Simulation summary

Q: What does DD-r²SCANH with spin-orbit coupling give for rhombohedral As1 K1 Li2 (R-3m)?
A: The E$_g$^dir − E$_g$ (DD-r2SCANH) is 0.00 eV.